{"compound": "WC-type niobium(III) nitride", "method": "OFR2", "unit-cell volume [Å³]": 21.52, "number of atoms in the cell": 2}